Simulation summary

Crystal & Space group & Theory & Result \\
\hline
monoclinic Sr$_3$Pd$_3$Ga$_8$ & C2/m, monoclinic & DFT-r2SCAN & volume of the unit cell 555.0 Å³; number of atoms in the cell 28; volume per atom 19.82 Å³ \\
MgZn2BeO4 & Pmn21 & DFT-r2SCAN & cell volume V (Z = 2) 165.6 Å³ \\
tetragonal Ba$_{11}$Ir$_4$O$_{24}$ & I4$_1$/a, tetragonal & DFT-r2SCAN & volume of the conventional unit cell (Z = 4) 2518 Å³; volume per atom 16.14 Å³ \\
MoReS4 & P-3m1 & PBE+D3(BJ) & volume of the unit cell (Z = 2) 204.3 Å³ \\